With r2SCAN meta-GGA, we obtain for AlCsSi2O6 (#20) a magnetization M of 0.00 μB per atom.
Calculations on a sheet of rhombohedral Sb2Te3 (R-3m) (3 layers) with MACE-MPA-0+D3(BJ) (machine-learned potential) yield an energy of cleavage of 0.51 J m-2.